Compound, Symmetry, Theory, Result
ZrNbGe, "I4/mmm, no. 139", DFT-r2SCAN, Zr 4d partial density of states at the Fermi level per eV per Zr atom 0.51; Nb 4d partial density of states at the Fermi level per eV per Nb atom 0.59; Ge 4s partial density of states at the Fermi level per eV per Ge atom 0.005; Ge 4p partial density of states at the Fermi level per eV per Ge atom 0.12
HfIr4Zn2Ga, "P4/mmm, no. 123", DFT-r2SCAN, Hf 5d partial density of states at the Fermi level per eV per Hf atom 0.16; Ir 5d partial density of states at the Fermi level per eV per Ir atom 0.21; Zn 3d partial density of states at the Fermi level per eV per Zn atom 0.007; Ga 4s partial density of states at the Fermi level per eV per Ga atom 0.008; Ga 4p partial density of states at the Fermi level per eV per Ga atom 0.063
Y2AgIn3, "P3m1, no. 156", DFT-r2SCAN, Y 4d partial density of states at the Fermi level per eV per Y atom 0.32; Ag 4d partial density of states at the Fermi level per eV per Ag atom 0.028; In 5s partial density of states at the Fermi level per eV per In atom 0.010; In 5p partial density of states at the Fermi level per eV per In atom 0.093
Ag2Zn5Al, "Pbam, no. 55", DFT-r2SCAN, Ag 4d partial density of states at the Fermi level per eV per Ag atom 0.066; Zn 3d partial density of states at the Fermi level per eV per Zn atom 0.008; Al 3p partial density of states at the Fermi level per eV per Al atom 0.33
Zr3C2, P-3m1, DFT-r2SCAN, Zr 4d partial density of states at the Fermi level per eV per Zr atom 0.55; C 2p partial density of states at the Fermi level per eV per C atom 0.061
LaIr2P, "Cmcm, no. 63", DFT-r2SCAN, La 5d partial density of states at the Fermi level per eV per La atom 0.34; La 4f partial density of states at the Fermi level per eV per La atom 0.056; Ir 5d partial density of states at the Fermi level per eV per Ir atom 0.27; P 3p partial density of states at the Fermi level per eV per P atom 0.16
ZrPdAs, "Pmmn, no. 59", DFT-r2SCAN, Zr 4d partial density of states at the Fermi level per eV per Zr atom 0.79; Pd 4d partial density of states at the Fermi level per eV per Pd atom 0.17; As 4s partial density of states at the Fermi level per eV per As atom 0.012; As 4p partial density of states at the Fermi level per eV per As atom 0.064
Y2AuSe, "Cmcm, no. 63", DFT-r2SCAN, Y 4d partial density of states at the Fermi level per eV per Y atom 0.71; Au 5d partial density of states at the Fermi level per eV per Au atom 0.065; Se 4p partial density of states at the Fermi level per eV per Se atom 0.057
FeNi5, "Cmmm, no. 65", DFT-r2SCAN, Fe 3d partial density of states at the Fermi level per eV per Fe atom 0.30; Ni 3d partial density of states at the Fermi level per eV per Ni atom 0.56
Hf4NbIn3, "P4/mmm, no. 123", DFT-r2SCAN, Hf 5d partial density of states at the Fermi level per eV per Hf atom 0.68; Nb 4d partial density of states at the Fermi level per eV per Nb atom 0.63; In 5s partial density of states at the Fermi level per eV per In atom 0.037; In 5p partial density of states at the Fermi level per eV per In atom 0.20
Ta4Rh5Ir4, "I4/m, no. 87", DFT-r2SCAN, Ta 5d partial density of states at the Fermi level per eV per Ta atom 0.44; Rh 4d partial density of states at the Fermi level per eV per Rh atom 0.58; Ir 5d partial density of states at the Fermi level per eV per Ir atom 0.71
Sr2Pt4AuSi3, "P-4m2, no. 115", DFT-r2SCAN, Sr 4d partial density of states at the Fermi level per eV per Sr atom 0.38; Pt 5d partial density of states at the Fermi level per eV per Pt atom 0.32; Au 5d partial density of states at the Fermi level per eV per Au atom 0.14; Si 3p partial density of states at the Fermi level per eV per Si atom 0.53
La2Co2AlC, "Immm, no. 71", DFT-r2SCAN, La 5d partial density of states at the Fermi level per eV per La atom 0.67; La 4f partial density of states at the Fermi level per eV per La atom 0.060; Co 3d partial density of states at the Fermi level per eV per Co atom 0.55; Al 3p partial density of states at the Fermi level per eV per Al atom 0.40; C 2p partial density of states at the Fermi level per eV per C atom 0.15
Ba6RhPdAu, "P-31c, no. 163", DFT-r2SCAN, Ba 5d partial density of states at the Fermi level per eV per Ba atom 0.59; Rh 4d partial density of states at the Fermi level per eV per Rh atom 0.12; Pd 4d partial density of states at the Fermi level per eV per Pd atom 0.041; Au 5d partial density of states at the Fermi level per eV per Au atom 0.015
Ca2Au3Zn4Ga, "P-4m2, no. 115", DFT-r2SCAN, Ca 3d partial density of states at the Fermi level per eV per Ca atom 0.57; Au 5d partial density of states at the Fermi level per eV per Au atom 0.074; Zn 3d partial density of states at the Fermi level per eV per Zn atom 0.008; Ga 4s partial density of states at the Fermi level per eV per Ga atom 0.059; Ga 4p partial density of states at the Fermi level per eV per Ga atom 0.65
La2Mg3Ag2, C2/m, DFT-r2SCAN, La 5d partial density of states at the Fermi level per eV per La atom 1.33; La 4f partial density of states at the Fermi level per eV per La atom 0.12; Ag 4d partial density of states at the Fermi level per eV per Ag atom 0.038
CuV2(PO4)3, C2, r2SCAN+U, Cu 3d partial density of states at the Fermi level per eV per Cu atom 1.90; V 3d partial density of states at the Fermi level per eV per V atom 0.66; P 3p partial density of states at the Fermi level per eV per P atom 0.015; O 2p partial density of states at the Fermi level per eV per O atom 0.058
Ta2PdS5, "C2/m, no. 12", DFT-r2SCAN, Pd 4d partial density of states at the Fermi level per eV per Pd atom 0.18; Ta 5d partial density of states at the Fermi level per eV per Ta atom 0.72; S 3p partial density of states at the Fermi level per eV per S atom 0.14
Ba7In2SbN2, Cmmm, r2SCAN+rVV10, Ba 5d partial density of states at the Fermi level per eV per Ba atom 0.26; In 5s partial density of states at the Fermi level per eV per In atom 0.005; In 5p partial density of states at the Fermi level per eV per In atom 0.72; Sb 5s partial density of states at the Fermi level per eV per Sb atom 0.004; Sb 5p partial density of states at the Fermi level per eV per Sb atom 0.036; N 2p partial density of states at the Fermi level per eV per N atom 0.077
Ni12GeB5, Immm, DFT-r2SCAN, Ni 3d partial density of states at the Fermi level per eV per Ni atom 0.57; Ge 4s partial density of states at the Fermi level per eV per Ge atom 0.038; Ge 4p partial density of states at the Fermi level per eV per Ge atom 0.46; B 2p partial density of states at the Fermi level per eV per B atom 0.24
Pa2F9, "I-43m, no. 217", DFT-r2SCAN, Pa 6d partial density of states at the Fermi level per eV per Pa atom 0.016; Pa 5f partial density of states at the Fermi level per eV per Pa atom 3.37; F 2p partial density of states at the Fermi level per eV per F atom 0.035
PbTc2O6, "R-3m, no. 166", DFT-r2SCAN, Pb 6s partial density of states at the Fermi level per eV per Pb atom 0.003; Pb 6p partial density of states at the Fermi level per eV per Pb atom 0.051; Tc 4d partial density of states at the Fermi level per eV per Tc atom 0.52; O 2p partial density of states at the Fermi level per eV per O atom 0.10
BaFeN3, "C2/m, no. 12", DFT-r2SCAN, Ba 5d partial density of states at the Fermi level per eV per Ba atom 0.080; Fe 3d partial density of states at the Fermi level per eV per Fe atom 0.51; N 2p partial density of states at the Fermi level per eV per N atom 0.090
BaInGe2S6, "C2/c, no. 15", r2SCAN+rVV10, Ba 5d partial density of states at the Fermi level per eV per Ba atom 0.029; In 5s partial density of states at the Fermi level per eV per In atom 0.055; In 5p partial density of states at the Fermi level per eV per In atom 0.011; Ge 4s partial density of states at the Fermi level per eV per Ge atom 0.16; Ge 4p partial density of states at the Fermi level per eV per Ge atom 0.090; S 3p partial density of states at the Fermi level per eV per S atom 0.099